Formula, Symmetry, Theory, Remark, Result
MnHfO3, Pba2, r2SCAN+U, -, net moment per formula unit 0.00 μB
MgZn4Fe4Rh3O16, C2/m, HSE06 hybrid DFT, the magnetic order is undecided, magnetic moment 1.00 μB/formula unit